crystal  symmetry  theory  result
C1 Hf1 Si1 Zr1  P4/mmm, no. 123  GGA-PBEsol  unit cell volume 62.58 Å³; number of atoms in the cell 4
BaSiF6 (barium fluosilicate)  R-3m, no. 166  GGA-PBEsol  cell volume (hexagonal axes, Z = 3) 311.1 Å³
α-caesium lead chloride  -  r²SCAN+rVV10  volume of the conventional unit cell 178.2 Å³; number of atoms in the cell 5
nickel titanium germanide (Ni4TiGe3)  Im-3m, no. 229  r²SCAN+rVV10  volume of the conventional unit cell 198.1 Å³; number of formula units Z 2; volume per atom 12.38 Å³
indium selenide (InSe3)  P1, no. 1  r²SCAN+rVV10  volume of the conventional unit cell 231.2 Å³; number of atoms in the cell 8
As4 Cd1 In4 Te1  R3m, no. 160  MACE-MPA-0 (machine-learned potential)  unit cell volume (hexagonal axes) 930.8 Å³; number of formula units Z 3
Si2C  Fd-3m  GGA-PBEsol  unit cell volume 525.5 Å³; number of formula units Z 16; volume per atom 10.95 Å³
Ba2In2O5 (barium indium oxide)  P21/c, no. 14  r²SCAN  volume of the unit cell (18 atoms) 411.2 Å³